DFT results

| formula | space group | case | functional | remark | result | measured |
|---|---|---|---|---|---|---|
| amorphous MoWSiB (atomic ratio Mo:W:Si:B = 31:19:10:40) | - | - | r2SCAN | a learned potential made the glass | electronic DOS g(E_F) 0.42 per eV per atom; γ_band 1.18 ×10⁻⁴ k_B/K per atom | - |
| ZnSrSi | P63/mmc | - | r2SCAN | - | convex hull distance ΔE_hull 0.0 meV atom⁻¹; cohesive energy of the solid 3.16 eV/atom; electronic DOS g(E_F) 0.17 per eV per atom; unrenormalised electronic heat capacity coefficient 1.23 mJ/(mol K²); calculated density 4.21 g/cc | density = 4.13 g/cm³ (Ni2In type, direct density measurement) |
| AlZnNiCo | P4mm | - | r2SCAN | - | convex hull distance ΔE_hull 35 meV atom⁻¹; cohesive energy of the solid 3.97 eV/atom; electronic DOS g(E_F) 0.30 per eV per atom; unrenormalised electronic heat capacity coefficient 2.84 mJ/(mol K²); calculated density 7.51 g/cc | - |
| CuPdCo4 | P-6 | uniaxial [11-20] strain of +1.6% | PBEsol+DMFT | - | γ_el 172.26 mJ/(mol K²) | - |
| Hf4SeS | P-6m2 | - | r2SCAN | - | convex hull distance ΔE_hull 5 meV atom⁻¹; cohesive energy of the solid 6.20 eV/atom; electronic DOS g(E_F) 0.39 per eV per atom; unrenormalised electronic heat capacity coefficient 5.46 mJ/(mol K²); calculated density 11.35 g/cc; ΔH_f (incl. SOC) -1.045 eV/atom | - |
| PtHfBa2O6 | Fm-3m | - | r2SCAN | - | lowest zone-center optical phonon frequency (negative if imaginary) 121.5 cm-1; average linear CTE at 300 K 6.770 ×10⁻⁶ K⁻¹; thermodynamic Grüneisen parameter γ_th at 300 K 1.496; heat capacity at constant pressure (300 K) 203.9 J/(mol K); third-law entropy at 298.15 K 232.1 J/(mol K) | - |
| NiMg8Li2 | C2/m | - | r2SCAN | - | convex hull distance ΔE_hull 20 meV atom⁻¹; cohesive energy of the solid 2.00 eV/atom; electronic DOS g(E_F) 0.34 per eV per atom; unrenormalised electronic heat capacity coefficient 8.8 mJ/(mol K²); calculated density 2.06 g/cc | - |
| Ti3O | R32 | at 8 GPa | PBEsol+DMFT | - | γ_el 5.416 mJ/(mol K²) | - |
| amorphous Si–Ca–O–N (34.7 at.% Si, 2.2 at.% Ca, 46.1 at.% O and 17 at.% N) | - | - | r²SCAN+rVV10 | a learned potential made the glass; the cells have voids | vibrational entropy (300 K) 1.56 k_B per atom; ZPE 105 meV atom⁻¹ | - |
| AgMnP2Se6 | C2 | - | r²SCAN+rVV10 | - | convex hull distance ΔE_hull 0.0 meV atom⁻¹; cohesive energy of the solid 3.31 eV/atom; electronic DOS g(E_F) 0.39 per eV per atom; unrenormalised electronic heat capacity coefficient 9.1 mJ/(mol K²); calculated density 4.93 g/cc | - |
| La3As2S | Immm | - | r²SCAN+rVV10 | - | convex hull distance ΔE_hull 0.0 meV atom⁻¹; cohesive energy of the solid 5.73 eV/atom; electronic DOS g(E_F) 0.30 per eV per atom; unrenormalised electronic heat capacity coefficient 4.26 mJ/(mol K²); calculated density 5.91 g/cc | - |
| amorphous HfO2 | - | - | r²SCAN+rVV10 | a learned potential made the glass | vibrational entropy (300 K) 2.44 k_B per atom; ZPE 67.5 meV atom⁻¹ | - |